Ti2Ta2Pt (I4/mmm, no. 139); DFT-r2SCAN; interband ε2 at 0.5 eV 86; interband ε2 at 0.75 eV 56; interband ε2 at 1 eV 54; interband ε2 at 1.25 eV 44; interband ε2 at 1.5 eV 34; interband ε2 at 2 eV 22
ordered Ba0.5Sr0.5Mg (Cm, no. 8); DFT-r2SCAN; interband ε2 at 0.5 eV 63; interband ε2 at 0.75 eV 45; interband ε2 at 1 eV 33; interband ε2 at 1.25 eV 19; interband ε2 at 1.5 eV 15; interband ε2 at 2 eV 9.7
Ba2AuIn3Al4 (P-4m2, no. 115); DFT-r2SCAN; interband ε2 at 0.5 eV 63; interband ε2 at 0.75 eV 30; interband ε2 at 1 eV 21; interband ε2 at 1.25 eV 16; interband ε2 at 1.5 eV 20; interband ε2 at 2 eV 27
CsEuF3 (Pm-3m); DFT-r2SCAN; interband ε2 at 0.5 eV 0.06; interband ε2 at 0.75 eV 0.06; interband ε2 at 1 eV 0.06; interband ε2 at 1.25 eV 0.09; interband ε2 at 1.5 eV 0.14; interband ε2 at 2 eV 1.5
Mg14ZnSn (P-6m2, no. 187); DFT-r2SCAN; interband ε2 at 0.5 eV 171; interband ε2 at 0.75 eV 113; interband ε2 at 1 eV 70; interband ε2 at 1.25 eV 52; interband ε2 at 1.5 eV 33; interband ε2 at 2 eV 13
Y5RuZn4 (P4/mmm); DFT-r2SCAN; interband ε2 at 0.5 eV 31; interband ε2 at 0.75 eV 18; interband ε2 at 1 eV 23; interband ε2 at 1.25 eV 15; interband ε2 at 1.5 eV 18; interband ε2 at 2 eV 17
Rh5PdSn3 (P6_3/mcm, no. 193); DFT-r2SCAN; interband ε2 at 0.5 eV 66; interband ε2 at 0.75 eV 37; interband ε2 at 1 eV 38; interband ε2 at 1.25 eV 31; interband ε2 at 1.5 eV 27; interband ε2 at 2 eV 19
LaMg3Ni (P2_1/m, no. 11); DFT-r2SCAN; interband ε2 at 0.5 eV 83; interband ε2 at 0.75 eV 64; interband ε2 at 1 eV 53; interband ε2 at 1.25 eV 37; interband ε2 at 1.5 eV 29; interband ε2 at 2 eV 19
Nb3MoCo2 (Fmm2, no. 42); DFT-r2SCAN; interband ε2 at 3 eV 23; interband ε2 at 5 eV 12
Pt3Au5 (Cmmm, no. 65); DFT-r2SCAN; interband ε2 at 3 eV 11; interband ε2 at 5 eV 5.2
Sr3Rh2O7 (I4/mmm, no. 139); DFT-r2SCAN; interband ε2 at 0.5 eV 0.86; interband ε2 at 0.75 eV 0.31; interband ε2 at 1 eV 1.3; interband ε2 at 1.25 eV 1.4; interband ε2 at 1.5 eV 2.9; interband ε2 at 2 eV 4.2
Ba4Mg3Au (P4/mmm); DFT-r2SCAN; interband ε2 at 3 eV 6.3; interband ε2 at 5 eV 2.5
HfRh2Pd (P4/mmm); DFT-r2SCAN; interband ε2 at 3 eV 25; interband ε2 at 5 eV 10
Sc2Pt2Ga3Ge (Cm, no. 8); DFT-r2SCAN; interband ε2 at 3 eV 16; interband ε2 at 5 eV 9.5
Yb3Pd2Ga9 (Immm, no. 71); DFT-r2SCAN; interband ε2 at 3 eV 16; interband ε2 at 5 eV 7.6
La2Ir3PtGa4 (P-4m2, no. 115); DFT-r2SCAN; interband ε2 at 0.5 eV 65; interband ε2 at 0.75 eV 43; interband ε2 at 1 eV 36; interband ε2 at 1.25 eV 26; interband ε2 at 1.5 eV 24; interband ε2 at 2 eV 16
Zr2MoRu (P4/mmm, no. 123); DFT-r2SCAN; interband ε2 at 3 eV 18; interband ε2 at 5 eV 13
TaMo7 (Cmmm); DFT-r2SCAN; interband ε2 at 3 eV 22; interband ε2 at 5 eV 19
Ag3Zn7Ga (P3m1, no. 156); DFT-r2SCAN; interband ε2 at 3 eV 9.0; interband ε2 at 5 eV 2.4
SrPd5P3 (Cmcm, no. 63); DFT-r2SCAN; interband ε2 at 0.5 eV 66; interband ε2 at 0.75 eV 37; interband ε2 at 1 eV 34; interband ε2 at 1.25 eV 32; interband ε2 at 1.5 eV 21; interband ε2 at 2 eV 17
CaIn(BO3)2 (R-3, no. 148); DFT-r2SCAN; interband ε2 at 0.5 eV 0.96; interband ε2 at 0.75 eV 1.6; interband ε2 at 1 eV 2.1; interband ε2 at 1.25 eV 1.4; interband ε2 at 1.5 eV 1.4; interband ε2 at 2 eV 1.2
BaRhGa6 (P4/mmm, no. 123); DFT-r2SCAN; interband ε2 at 3 eV 14; interband ε2 at 5 eV 7.0
Sc3Cu4Ge2 (P-62m); DFT-r2SCAN; interband ε2 at 0.5 eV 21; interband ε2 at 0.75 eV 19; interband ε2 at 1 eV 22; interband ε2 at 1.25 eV 17; interband ε2 at 1.5 eV 18; interband ε2 at 2 eV 20
MgTiRhIn (P4mm, no. 99); DFT-r2SCAN; interband ε2 at 0.5 eV 56; interband ε2 at 0.75 eV 57; interband ε2 at 1 eV 44; interband ε2 at 1.25 eV 29; interband ε2 at 1.5 eV 31; interband ε2 at 2 eV 20
AuSn2As (R-3m); DFT-r2SCAN; interband ε2 at 3 eV 10; interband ε2 at 5 eV 3.1
Sc4Ni3Pt (R-3m, no. 166); DFT-r2SCAN; interband ε2 at 3 eV 9.4; interband ε2 at 5 eV 11
HfIrPdGa (F-43m); DFT-r2SCAN; interband ε2 at 3 eV 12; interband ε2 at 5 eV 14
Ta2Fe3Ge (P6_3/mmc, no. 194); DFT-r2SCAN; interband ε2 at 3 eV 15; interband ε2 at 5 eV 10
UCr2Si2 (I4/mmm); DFT-r2SCAN; interband ε2 at 3 eV 15; interband ε2 at 5 eV 8.7
La3Al4Sn2 (C2/m, no. 12); DFT-r2SCAN; interband ε2 at 0.5 eV 14; interband ε2 at 0.75 eV 19; interband ε2 at 1 eV 27; interband ε2 at 1.25 eV 31; interband ε2 at 1.5 eV 30; interband ε2 at 2 eV 16
ordered Zr0.5Ti0.5CuGe2 (P4mm, no. 99); DFT-r2SCAN; interband ε2 at 0.5 eV 41; interband ε2 at 0.75 eV 28; interband ε2 at 1 eV 28; interband ε2 at 1.25 eV 37; interband ε2 at 1.5 eV 32; interband ε2 at 2 eV 25
CeNi5 (P6/mmm, no. 191); DFT-r2SCAN; interband ε2 at 0.5 eV 75; interband ε2 at 0.75 eV 65; interband ε2 at 1 eV 70; interband ε2 at 1.25 eV 51; interband ε2 at 1.5 eV 37; interband ε2 at 2 eV 26